Computed values

Calculations on Cs2ThS3 (cesium thorium sulfide) in C2/m with r²SCAN+rVV10 yield a first-neighbor distance r(Th–S) of 2.82 Å and a first-neighbor distance r(Cs–S) of 3.28 Å.